Computed values

formula  symmetry  case  theory  remark  result
Hg0.1875Mg0.8125Te/In0.9375Ga0.0625Sb on InSb(110)  -  -  HSE06 + SOC  a layer has next to no gap; this method failed a lab check: barrier for electrons  band offset CBM(In0.9375Ga0.0625Sb) − CBM(Hg0.1875Mg0.8125Te) -0.835 eV
In3Ga2P4As  Imm2  (001) plane strained biaxially by -1.5%, remaining dimensions unchanged  r2SCAN  -  strain energy 5.600 meV/atom; direction-averaged in-plane stress σip (positive for tension) -2.581 GPa
C14H12CaN2O10  P-1  -  r2SCAN+rVV10  -  effective mass of electrons 16.00 m_0
Ni3In2Ag  P6/mmm  -  AM05  -  D(E) averaged from about 0.2 eV below to about 0.2 eV above EF 0.780 states/eV per atom
MoPd  Pmma  -  r2SCAN  -  elastic stiffness constant C44 64.4 GPa; elastic stiffness constant C55 103 GPa; elastic stiffness constant C66 74.0 GPa
Na3Cd3ReO8  R-3m  -  r2SCAN  -  me* (DOS) 4.2 m_0; effective density of states at the conduction band edge at 300 K 2.2e+20 per cm³; energy separation between the two lowest conduction bands 0.29 eV; effective mass of holes 1.2 m_0; hole density-of-states effective mass 4.0 m_0; effective density of states at the valence band edge at 300 K 2e+20 per cm³
cesium manganese chloride  Pm-3m  -  HSE06  -  calculated largest energy gap near the Fermi level 5.244 eV; calculated energy of the lowest unoccupied state relative to the highest occupied state 5.244 eV; maximum local spin moment 4.617 μ_B
BaCdOPo  P63mc  (11-20) surface, 6.7 Å film  r2SCAN  -  conduction band minimum below the vacuum level 2.6 eV
SrCu3Zn2  Cmcm  -  r2SCAN  -  Im ε_inter at ħω = 0.5 eV 84; Im ε_inter at ħω = 0.75 eV 53; Im ε_inter at ħω = 1 eV 43; Im ε_inter at ħω = 1.25 eV 38; Im ε_inter at ħω = 1.5 eV 28; Im ε_inter at ħω = 2 eV 13
Ti2PdAl  P4/mmm  -  r2SCAN  -  σ_abs/V for a small spherical nanoparticle in water at λ = 400–700 nm 17 μm²/μm³; σ_abs/V for a small spherical nanoparticle in water at λ = 700–1350 nm 6.0 μm²/μm³
Ag3Hg  P63/mmc  -  r2SCAN  -  calculated VBM–CBM gap 0.0 eV
GeB3  Imma  electrons  HSE06 + SOC  -  thermopower at 300 K for a doping level of 1e+18 cm⁻³ -539 μV K⁻¹; thermopower at 300 K for a doping level of 1e+19 cm⁻³ -342 μV K⁻¹; thermopower at 300 K for a doping level of 1e+20 cm⁻³ -156 μV K⁻¹; thermopower at 300 K for a doping level of 1e+21 cm⁻³ -31 μV K⁻¹